Simulation summary

At the r²SCAN with spin–orbit coupling level, ordered ZnSnSb<sub>0.5</sub>As<sub>1.5</sub> (space group C2, no. 5) (remark: The undoped crystal's own electrons and holes change the coefficient by 10 μV/K or more up to 10¹⁸ per cm³ at 300 K, up to 10¹⁹ at 600 K and up to 10¹⁹ at 900 K, and the second set's often at heavier doping and lower temperature too. Those values, of which some even have their sign reversed, hang on the gap, and on giving electrons and holes the same relaxation time. r2SCAN usually makes a gap too narrow. HSE06 gives these bands a gap of 0.46 eV) shows a undoped Seebeck coefficient (300 K) of -135 μV/K, a undoped Seebeck coefficient (600 K) of -95 μV/K and a undoped Seebeck coefficient (900 K) of -95 μV/K. At the r²SCAN+rVV10 level, MgIn2Bi2 (space group Cm) shows an elastic constant (C11) of 54.3 GPa, an elastic constant (C12) of 33.8 GPa, an elastic constant (C13) of 35.9 GPa, an elastic constant (C22) of 53.4 GPa, an elastic constant (C23) of 26.8 GPa and an elastic constant (C33) of 42.0 GPa. According to DFT-r2SCAN, ThRb<sub>2</sub>F<sub>6</sub> (space group P-62m, no. 189) has a highest polar longitudinal frequency of 428 cm-1. At the DFT-PBEsol level, AgGa3As2S2 (space group P-4m2) (on the lattice of AgGa3As2Se2) shows a lowest optical phonon at the zone centre (negative if imaginary) of 43.74 cm⁻¹. According to DFT-r2SCAN, Ir<sub>2</sub>LaGe (space group I4<sub>1</sub>/amd, no. 141) has a field gradient Vzz (La) of -4.99 ×10²¹ V/m², a field gradient's asymmetry (La) of 0.99, a quadrupole coupling size (La) of 24.9 MHz, a highest NQR line (La) of 4.77 MHz, a field gradient Vzz (Ge) of -4.79 ×10²¹ V/m² and a field gradient's asymmetry (Ge) of 0.22. According to SevenNet-l3i5 (machine-learned potential), Mo<sub>2</sub>NbSiC<sub>4</sub> (space group P3m1, no. 156) (remark: doubtful: it relaxed to a cell whose proportions differ from the given one's by over 8%) has a bulk modulus of 242 GPa. According to DFT-HSE06, AgRbFr<sub>2</sub>F<sub>6</sub> (space group Fm-3m, no. 225) has a theoretical band gap of 3.1 eV. According to DFT-r2SCAN, ZnRbBP<sub>2</sub>O<sub>8</sub> (space group P-1, no. 2) has a hole mass (at 13° from [01−1]) of 17 m_e, a hole mass (at 3° from [111]) of 19 m_e and a hole mass (at 13° from [1−1−1]) of 25 m_e. According to r²SCAN with spin–orbit coupling, free carriers (electrons) in defect chalcopyrite cadmium indium telluride (space group I-4, no. 82) has a Seebeck coefficient at 900 K (doping 1e+18 per cm³) of -472 μV/K, a Seebeck coefficient at 900 K (doping 1e+19 per cm³) of -293 μV/K, a Seebeck coefficient at 900 K (doping 1e+20 per cm³) of -186 μV/K and a Seebeck coefficient at 900 K (doping 1e+21 per cm³) of -111 μV/K. At the r²SCAN+rVV10 level, Y2SbS (space group R-3m) shows a volume of 25 Å³/atom. At the r²SCAN+U shifted to the HSE06 gap level, UKCsF<sub>6</sub> (space group P312, no. 149) shows a refractive index at 589 nm (across c) of 1.42 and a refractive index at 589 nm (along c) of 1.40. At the r²SCAN shifted to the HSE06 gap level, ordered LiI<sub>0.25</sub>Cl<sub>0.75</sub> (space group Pmn2<sub>1</sub>, no. 31) shows an onset of direct absorption at 1 per μm of 6.22 eV, a theoretical onset above band gap of 0.13 eV, an onset of direct absorption at 10 per μm of 6.87 eV, a direct absorption at 589 nm of 0.00 per μm and an efficiency of an ideal solar cell 0.5 μm thick by direct absorption of 0.0 %. According to DFT-r2SCAN, FeK<sub>2</sub>S<sub>2</sub>F (space group P-3m1, no. 164) has a volume of 20 Å³/atom. According to DFT-r2SCAN, a neutral missing Nb atom in NbScGe (space group P4/nmm, no. 129) (in the niobium-rich limit) has a defect formation energy of 2.2 eV. According to r²SCAN+rVV10, HgMg<sub>2</sub>SeS<sub>2</sub> (space group Cmc2<sub>1</sub>, no. 36) has a shear modulus of 17 GPa and a Young's modulus of 46 GPa. At the DFT-r2SCAN level, In<sub>2</sub>YLa (space group Pmmm, no. 47) shows an elastic constant (C11) of 75.3 GPa, an elastic constant (C12) of 51.6 GPa, an elastic constant (C13) of 31.7 GPa, an elastic constant (C22) of 81.1 GPa, an elastic constant (C23) of 45.1 GPa and an elastic constant (C33) of 87.1 GPa. At the DFT-r2SCAN level, BaY2F8 (space group I-42m) shows an electrons per atom (filled shells, Ba 5p) of 5.9, a band centre from the valence band top (filled shells, Ba 5p) of -7.85 eV, an electrons per atom (filled shells, Y 4d) of 1.0, a band centre from the valence band top (filled shells, Y 4d) of -1.64 eV, an electrons per atom (filled shells, F 2p) of 5.6 and a band centre from the valence band top (filled shells, F 2p) of -0.95 eV. At the AK13 level, HfCa<sub>6</sub>Se<sub>8</sub> (space group Fm-3m, no. 225) shows a mean electronic relative permittivity of 4.657, a long-wavelength refractive index (mean over directions) of 2.158 and a birefringence (extraordinary less ordinary index) of 0.000. According to r²SCAN+D4, Li<sub>2</sub>C<sub>2</sub>N<sub>8</sub>·2H<sub>2</sub>O (space group P-1, no. 2) has an energy of formation of -0.5 eV/atom. At the MS2 level, 2H-silver shows a density of states within about 0.4 eV of the Fermi level of 0.280 states/eV per atom. According to DFT-r2SCAN, the (100) Ga<sub>5</sub>Co<sub>2</sub>Ba surface (space group Immm, no. 71) (d<sub>slab</sub> = 10.1 Å) has a density of states within about 0.2 eV of the Fermi level of 0.644 states/eV per atom. According to r²SCAN+rVV10, CeFrS<sub>2</sub> (space group P6<sub>3</sub>/mmc, no. 194) has an electrons per atom (filled shells, Ce 5d) of 1.7, an electrons per atom (filled shells, Ce 4f) of 1.2, a band centre from the valence band top (filled shells, Ce 4f) of -0.31 eV, an electrons per atom (filled shells, S 3p) of 4.9 and a band centre from the valence band top (filled shells, S 3p) of -2.97 eV. According to DFT-r2SCAN, MoHfSi (space group Pnma, no. 62) has a width of the hyperbolic range of photon energy of 0.00 eV, a chroma C* of 3, a lightness L* of 77.7, a redness a* of -3, a yellowness b* of 2 and a least plasma energy over polarisations of 2.81 eV. According to optPBE-vdW, NiPdAs (space group P-62m, no. 189) has a volume of 14 Å³/atom.